First-principles data

Formula & Space group & Case & Method & Remark & Result & experiment \\
\hline
K2BaYF8 & I-4m2 & - & DFT (r2SCAN) & - & Bader volume averaged over K sites 18.8 Å^3; Bader volume averaged over Ba sites 24.2 Å^3; Bader volume averaged over Y sites 12.0 Å^3; Bader volume averaged over F sites 16.1 Å^3 & - \\
K2S3Ti & C2/c, monoclinic & - & r²SCAN + spin-orbit coupling & - & Seebeck coefficient at zero doping and 900 K with 1/τ(E) ∝ DOS(E) 70 μV/K & - \\
C16H14Cl2N4OZn & P-1, triclinic & - & r²SCAN+rVV10 & - & average partial charge on zinc by Bader partitioning 1.22 e; average partial charge on carbon by Bader partitioning 0.19 e; average partial charge on oxygen by Bader partitioning -1.14 e; average partial charge on nitrogen by Bader partitioning -0.84 e; average partial charge on chlorine by Bader partitioning -0.69 e & - \\
BMgO3Rb & P213, cubic & holes & HSE06 + spin-orbit coupling & The holes are so heavy that they may hop rather than move in bands, which the calculation assumes & Seebeck coefficient at 600 K and a carrier concentration of 1e+18 cm⁻³ 815 μV/K; Seebeck coefficient at 600 K and a carrier concentration of 1e+19 cm⁻³ 616 μV/K; Seebeck coefficient at 600 K and a carrier concentration of 1e+20 cm⁻³ 417 μV/K; Seebeck coefficient at 600 K and a carrier concentration of 1e+21 cm⁻³ 214 μV/K & - \\
CaFeB & P4/nmm & - & r²SCAN+rVV10 & - & optical absorption per unit volume of a small spherical particle in water between 400 and 700 nm 24 μm²/μm³; optical absorption per unit volume of a small spherical particle in water between 700 and 1350 nm 11 μm²/μm³ & - \\
O16P4SbV3 & Pm, monoclinic & - & r²SCAN+U & - & Vzz(Sb) -10.6 ×10²¹ V/m²; ηQ(Sb) 0.53; Sb NQCC (absolute value) 139 MHz; highest pure quadrupole resonance frequency of antimony 39.6 MHz & - \\
monoclinic HfO2(10-1)/SrZnF4(101) junction & - & - & r²SCAN+rVV10 & - & work of separation (WoS) 1.51 J/m²; shortest nearest-neighbour distance across the interface 1.93 angstrom; interface dipole Δ 0.50 eV & - \\
CoMoNb2 & P4/mmm, tetragonal & +1.2% uniaxial strain along [001] & hybrid DFT (HSE06) & - & cell volume per atom 15.8 Å³ per atom & - \\
SrCa5Se6 & C2/m & holes & r²SCAN + spin-orbit coupling & - & peak relaxation-time-normalized power factor at 300 K 5.8 ×10¹⁰ W/(m K² s); peak relaxation-time-normalized power factor at 600 K 16 ×10¹⁰ W/(m K² s); peak relaxation-time-normalized power factor at 900 K 29 ×10¹⁰ W/(m K² s) & - \\
CoMn2O4Si & Cm, monoclinic & at 600 K & r²SCAN+U & - & frequency at which the normalised accumulated lattice thermal conductivity reaches 50% 56 cm⁻¹; frequency at which the normalised accumulated lattice thermal conductivity reaches 90% 172 cm⁻¹ & - \\
AsIrLa4Te2 & P2/m, monoclinic & - & r²SCAN+rVV10 & - & Vzz(As) -4.74 ×10²¹ V/m²; ηQ(As) 0.38; As NQCC (absolute value) 35.6 MHz; highest pure quadrupole resonance frequency of arsenic 18.2 MHz & - \\
BiS2 & P21, monoclinic & holes & HSE06 + spin-orbit coupling & - & peak relaxation-time-normalized power factor at 300 K 20 ×10¹⁰ W/(m K² s); peak relaxation-time-normalized power factor at 600 K 38 ×10¹⁰ W/(m K² s); peak relaxation-time-normalized power factor at 900 K 44 ×10¹⁰ W/(m K² s) & - \\
fluckite CaMn(HAsO4)2·2H2O & - & - & r²SCAN+U+rVV10 & - & E above hull 10 meV/atom; density 3.18 g/cm^3 & density = 3.11 g/cm³ (fluckite, calculated from X-ray cell) \\
Cr2O6SnSr & R3, rhombohedral & at 600 K & r²SCAN+U & - & a-axis lattice thermal conductivity of a single 100 nm grain 3.2 W m-1 K-1; lattice contribution to the thermal conductivity along b within one grain of size 100 nm 3.2 W m-1 K-1; lattice contribution to the thermal conductivity along c within one grain of size 100 nm 3.1 W m-1 K-1 & - \\
Ag3NbSe2S2 & Cmm2 & Nb on Ag's site, site 2a at 0 0 0, in the growth that favours it most & r²SCAN+rVV10 with HSE06 band edges & further charges may be stable & formation energy (charge +1, Fermi level at VBM) 2.01 eV; formation energy (charge 0, Fermi level at VBM) 2.79 eV; formation energy (charge -1, Fermi level at VBM) 4.74 eV; formation energy (charge -2, Fermi level at VBM) 7.50 eV & - \\
C10H8N2O2S & P-1, triclinic & - & r²SCAN+rVV10 & - & average partial charge on carbon by Bader partitioning 0.10 e; average partial charge on hydrogen by Bader partitioning 0.06 e; average partial charge on oxygen by Bader partitioning -1.26 e; average partial charge on nitrogen by Bader partitioning -0.20 e; average partial charge on sulfur by Bader partitioning 1.45 e & - \\
a-Sc0.6Ga0.4O1.5/GaN & - & - & r²SCAN with hybrid band edges & a learned potential made the glass; this method failed a lab check: barrier for electrons & conduction-edge offset (Sc0.6Ga0.4O1.5 minus GaN) 1.284 eV & - \\
Br6GaK2Sb & R3, rhombohedral & - & r²SCAN+rVV10 & - & formation energy from the elements -1.16 eV atom⁻¹ & - \\
AlSn3Y12 & P4/mmm, tetragonal & +3.38% shear strain between [110] and [001] & TM & - & D(E) averaged from about 0.4 eV below to about 0.4 eV above EF 1.310 states/eV per atom & - \\
NaBr·2H2O & P21/c, monoclinic & - & r²SCAN+rVV10 & - & mean on-site force constant Φii of Na 54 N/m; mean on-site force constant Φii of O 555 N/m; mean on-site force constant Φii of H 271 N/m; mean on-site force constant Φii of Br 40 N/m & - \\
PdTe6V2 & C2/m, monoclinic & 2D form, 1 layer & r²SCAN+D3(BJ) & - & cleavage energy Ecl 0.50 J/m² & - \\
Bi2Co2ScTa(100) & Pmn21, orthorhombic & 4.3 Å film & r²SCAN+rVV10 & - & surface electron affinity χ 3.86 eV & - \\
Ca2IrO6Sn & P21/c, monoclinic & - & DFT (r2SCAN) & - & Néel transition temperature 37 K; magnetic transition temperature from mean-field theory (MFT) 45 K; θCW -17 K; magnon bandwidth W 29 meV; maximum magnon velocity v_max 12 km/s & - \\
cubic Lu2O3 & - & Ce at the Lu position (Ce_Lu), site 8a at 0 0 0 & hybrid DFT (HSE06) & - & 300 K emission peak width (FWHM) for capture of a VBM hole by the 0 charge state 0.71 eV & - \\
C8TaTi7 & Fm-3m, cubic & - & DFT (r2SCAN) & - & Tc (μ* = 0.10) 0.21 K; Tc (μ* = 0.16) 0.00 K & - \\
Pa2BrCl8 & C2/m & - & r²SCAN+rVV10 shifted to the HSE06 gap & - & calculated energy difference ΔE (absorption onset minus band gap) 0.01 eV; absorption threshold for vertical transitions at α = 10 μm⁻¹ 0.85 eV; coefficient of direct absorption for 589 nm light 0.34 per μm; ideal solar cell efficiency η (thickness L = 0.5 μm, direct absorption) 11.8 % & - \\
BaPd4Bi12 & Im-3 & - & r²SCAN+rVV10 & - & Fermi-level DOS including spin-orbit effects 0.48 per eV per atom & - \\
AuCs2F & Pnma, orthorhombic & - & r²SCAN+rVV10 & - & dNN(Cs–F) 2.75 angstrom; dNN(Au–F) 3.57 angstrom & - \\
Au2SSe & Cm, monoclinic & n-type carriers & r²SCAN + spin-orbit coupling & The undoped crystal's own electrons and holes change the coefficient by 10 μV/K or more up to 10¹⁸ per cm³ at 300 K, up to 10¹⁹ at 600 K and up to 10²⁰ at 900 K, and the second set's often at heavier doping and lower temperature too. Those values hang on the gap, and on giving electrons and holes the same relaxation time. r2SCAN usually makes a gap too narrow. HSE06 gives these bands a gap of 0.55 eV & peak relaxation-time-normalized power factor at 300 K 9.2 ×10¹⁰ W/(m K² s); peak relaxation-time-normalized power factor at 600 K 24 ×10¹⁰ W/(m K² s); peak relaxation-time-normalized power factor at 900 K 40 ×10¹⁰ W/(m K² s) & - \\
TaAs & P-6m2 & - & DFT (r2SCAN) & - & colour parameter L* 75; redness (a*) 0.00; b* 4; chroma in the CIE L*a*b* colour space 4 & - \\
O3Te & Pnma, orthorhombic & holes & HSE06 + spin-orbit coupling & - & Seebeck coefficient at 600 K and a carrier concentration of 1e+18 cm⁻³ 808 μV/K; Seebeck coefficient at 600 K and a carrier concentration of 1e+19 cm⁻³ 610 μV/K; Seebeck coefficient at 600 K and a carrier concentration of 1e+20 cm⁻³ 412 μV/K; Seebeck coefficient at 600 K and a carrier concentration of 1e+21 cm⁻³ 218 μV/K & - \\
Ir2MoNi & I4/mmm, tetragonal & - & DFT (r2SCAN) & - & formation energy from the elements -0.22 eV atom⁻¹ & - \\